## scandium manganese silicide ScMnSi (Pnma, No. 62)
GGA-PBEsol results
remark: other calculations of this phase find no net moment
magnetic moment per formula unit: 1.29 μB